Calculated properties

At the HSE level, orthorhombic Ta<sub>5</sub>Zr (space group Cmmm) shows a cell volume of 226.1 Å³ and a number of formula units Z of 2.
According to r²SCAN, orthorhombic CaO (space group Cmcm) has a cell volume of 238.6 Å³ and a number of formula units Z of 8.
At the HSE level, Pt2Cu4Al (space group Cm) shows a cell volume of 189.1 Å³ and a number of formula units Z of 2.
At the r²SCAN level, rhombohedral LiLaTi<sub>2</sub>O<sub>6</sub> (space group R3) shows a cell volume (hexagonal axes) of 342.0 Å³ and a number of formula units Z of 3.
At the MEAM (force field) level, face-centered cubic Pt shows a cell volume of 60.11 Å³, a number of atoms in the cell of 4 and a volume per atom of 15.03 Å³.
At the r²SCAN level, trigonal LaIrRhO<sub>6</sub> (space group P312) (remark: not the ground state) shows a cell volume of 121.8 Å³, a number of atoms in the cell of 9 and a volume per atom of 13.54 Å³.
At the r²SCAN+U level, orthorhombic La<sub>3</sub>AlO<sub>6</sub> (space group Cmc2<sub>1</sub>) shows a cell volume of 622.0 Å³ and a number of formula units Z of 4.
According to r²SCAN, cubic MgNbOsGa (space group F-43m) has a cell volume of 246.7 Å³, a number of formula units Z of 4 and a volume per atom of 15.42 Å³.
According to GGA-PBE, cubic TlSe (space group Fm-3m) has a cell volume (8 atoms) of 225.0 Å³.
At the r²SCAN level, tetragonal NaBaAgSiO<sub>4</sub> (space group I-4) shows a cell volume (16 atoms) of 229.8 Å³.
According to r²SCAN, orthorhombic La<sub>2</sub>Cu<sub>5</sub>Zn (space group Cmcm) has a cell volume (32 atoms) of 594.6 Å³ and a volume per atom of 18.58 Å³.
According to r²SCAN, tetragonal Ho<sub>5</sub>In<sub>3</sub> (space group I422) has a cell volume (80 atoms) of 2240 Å³ and a volume per atom of 28.00 Å³.
According to WC, cubic Ba<sub>2</sub>ZrTiO<sub>6</sub> (space group Fm-3m) has a cell volume of 541.3 Å³, a number of formula units Z of 4 and a volume per atom of 13.53 Å³.
According to SCAN, clausthalite (PbSe) has a cell volume (Z = 4) of 233.0 Å³.
According to r²SCAN+rVV10, tetragonal RbAuI<sub>3</sub> (space group I4/mmm) has a cell volume (Z = 4) of 793.4 Å³.
At the HSE level, cubic WCu<sub>3</sub> (space group Pm-3m) (remark: doubtful) shows a cell volume of 52.98 Å³, a number of formula units Z of 1 and a volume per atom of 13.25 Å³.
According to r²SCAN+U, monoclinic IrVO<sub>3</sub> (space group Pm) has a cell volume of 744.8 Å³ and a number of formula units Z of 14.
At the r²SCAN level, orthorhombic SrPdSe<sub>2</sub> (space group Cmcm) shows a cell volume of 420.4 Å³ and a number of formula units Z of 4.
According to rVV10, triclinic MnAsSe<sub>4</sub> (space group P-1) has a cell volume (Z = 1) of 136.9 Å³.
According to r²SCAN+D3(BJ), khatyrkite (Al<sub>2</sub>Cu) has a cell volume of 169.5 Å³ and a number of formula units Z of 4.
At the BEEF-vdW level, triclinic Cd<sub>2</sub>CuC<sub>10</sub>N<sub>4</sub>O<sub>8</sub>H<sub>14</sub>Cl<sub>4</sub> (space group P-1) shows a cell volume (43 atoms) of 575.4 Å³.
At the r²SCAN level, rhombohedral K<sub>2</sub>Pd<sub>2</sub>Ge (space group R-3m) shows a cell volume (hexagonal axes, 15 atoms) of 506.2 Å³.
According to PET-OMAD-S (machine-learned potential), rhombohedral Li<sub>3</sub>Ga<sub>2</sub> (space group R-3m) has a cell volume (hexagonal axes) of 220.1 Å³ and a number of formula units Z of 3.
According to PBE+D3(BJ), Tl (space group Im-3m) has a cell volume of 58.94 Å³ and a number of atoms in the cell of 2.